Calculations on Te₂SeO₇ (space group Pmn2₁) with HSE06 hybrid DFT yield a computed band gap of 4.49 eV. Experiment gives Ni3Si (Pm-3m) a band gap of 0 eV (metallic, no gap). With PBEsol+DMFT, we obtain for trinickel silicide (space group Pm3̄m) a computed band gap of 0.00 eV. Calculations on Sr₃Ca₅Ru₂N₈ (space group P1) with HSE06 hybrid DFT yield a computed band gap of 1.04 eV. Calculations on Ca₃LaMn₂Ir₂O₁₂ (space group P1) with HSE06 hybrid DFT yield a computed band gap of 0.11 eV.